DFT results

Q: What does r²SCAN+rVV10 give for hexagonal HfSb (P6₃/mmc, no. 194)?
A: The cell volume V (Z = 4) is 191.9 Å³.

Task: estimate the GGA-PBE result for tetragonal CeCoIn₅ (P4/mmm, no. 123).
Answer: unit-cell volume (7 atoms) 163.0 Å³